Simulation summary

r2SCAN predicts that rhombohedral BaNiCuZn in No. 160 has an unscreened free-carrier plasma energy ħω_p of 3.91 eV, a minimum Drude plasma frequency over polarization directions of 2.24 eV, a first (lowest) plasmon energy of 7.65 eV, a plasmonic quality factor −ε<sub>1</sub>/ε<sub>2</sub> at 633 nm of 0.46, a total solar absorptance of an opaque surface of 40 % and a visible light transmittance of a 10 nm film of 37 %.
r²SCAN+rVV10 predicts that SrN<sub>2</sub>O<sub>6</sub> (100) [Pa-3]/MgTiO<sub>3</sub> (10-14) [R-3] has a work of separation of 0.67 J/m², a shortest interfacial contact distance of 2.09 Å and an interface dipole Δ of 0.38 eV.